* tetragonal Ga2Mg3 (P4/mbm): r²SCAN energy above hull 37 meV/atom, cohesive energy 2.29 eV/atom, states at Fermi level 0.36 per eV per atom, unenhanced Sommerfeld coefficient 4.20 mJ/(mol K²), density 3.56 g/cm³
* hexagonal AlAgZr (P-6m2): r²SCAN energy above hull 47 meV/atom, cohesive energy 4.37 eV/atom, states at Fermi level 0.56 per eV per atom, unenhanced Sommerfeld coefficient 3.99 mJ/(mol K²), density 6.72 g/cm³
* monoclinic In3PtSr3 (C2/m): r²SCAN energy above hull 33 meV/atom, cohesive energy 3.28 eV/atom, states at Fermi level 0.58 per eV per atom, unenhanced Sommerfeld coefficient 9.59 mJ/(mol K²), density 6.13 g/cm³, formation energy with spin-orbit coupling -0.663 eV/atom
* orthorhombic Pd6TiMg5 (Cmmm): r²SCAN energy above hull 5 meV/atom, cohesive energy 3.84 eV/atom, states at Fermi level 0.45 per eV per atom, unenhanced Sommerfeld coefficient 12.8 mJ/(mol K²), density 7.11 g/cm³
* rhombohedral Zn2CuPd4La (R-3m): r²SCAN energy above hull 85 meV/atom, cohesive energy 3.95 eV/atom, states at Fermi level 0.43 per eV per atom, unenhanced Sommerfeld coefficient 8.08 mJ/(mol K²), density 9.30 g/cm³
* tetragonal ZnCa4Ba (P4/mmm): r²SCAN energy above hull 34 meV/atom, cohesive energy 2.02 eV/atom, states at Fermi level 0.73 per eV per atom, unenhanced Sommerfeld coefficient 10.26 mJ/(mol K²), density 2.54 g/cm³
* MnRhPt2 (P4/mmm): r²SCAN energy above hull 10 meV/atom, cohesive energy 5.45 eV/atom, states at Fermi level 0.76 per eV per atom, unenhanced Sommerfeld coefficient 7.20 mJ/(mol K²), density 15.64 g/cm³, formation energy with spin-orbit coupling -0.432 eV/atom
* tetragonal Ir2NbTi (P4/mmm): r²SCAN energy above hull 0.0 meV/atom, cohesive energy 7.14 eV/atom, states at Fermi level 0.30 per eV per atom, unenhanced Sommerfeld coefficient 2.88 mJ/(mol K²), density 14.19 g/cm³, formation energy with spin-orbit coupling -0.794 eV/atom
* monoclinic CoGe (C2/m): r²SCAN energy above hull 175 meV/atom, cohesive energy 4.23 eV/atom, states at Fermi level 0.60 per eV per atom, unenhanced Sommerfeld coefficient 2.86 mJ/(mol K²), density 8.95 g/cm³ [observed: CoGe (Ni3Sn4 type, C2/m): density = 8.24 g/cm³ (pycnometric)]
* hexagonal AlTi4PN2 (P-6m2): r²SCAN energy above hull 82 meV/atom, cohesive energy 5.83 eV/atom, states at Fermi level 0.32 per eV per atom, unenhanced Sommerfeld coefficient 6.00 mJ/(mol K²), density 4.55 g/cm³
* orthorhombic RhHfGe (Pnma): r²SCAN energy above hull 0.0 meV/atom, cohesive energy 6.16 eV/atom, states at Fermi level 0.64 per eV per atom, unenhanced Sommerfeld coefficient 4.53 mJ/(mol K²), density 11.99 g/cm³, formation energy with spin-orbit coupling -0.935 eV/atom
* monoclinic Rh3Ba4C5 (C2/m): r²SCAN energy above hull 0.0 meV/atom, cohesive energy 5.42 eV/atom, states at Fermi level 0.37 per eV per atom, unenhanced Sommerfeld coefficient 10.4 mJ/(mol K²), density 5.96 g/cm³